Ba2ZnTeO6 (1 1 1) surface in Fm-3m, cubic, a half-occupied layer of Zn termination above BaO3
functional: r²SCAN
filled surface-state level above Ev: 0.24 eV
average surface stress (fxx + fyy)/2 (positive in tension): -0.7 N/m